Calculated properties

Q: What does DFT-LDA give for ordered Sc0.75Al0.25N (Pm-3m, no. 221)?
A: The E_mix (ref. ScN and AlN, both Fm-3m) is 129.1 meV/atom.